Simulation summary

According to GGA-PBEsol, NaHgBiS₄ (#82) has an elastic modulus C13 of 11.52 GPa, an elastic modulus C33 of 14.04 GPa, an elastic modulus C44 of 2.11 GPa, a Poisson's ratio (Hill) of 0.432 and an isotropic aggregate V_P of 1.844 km/s.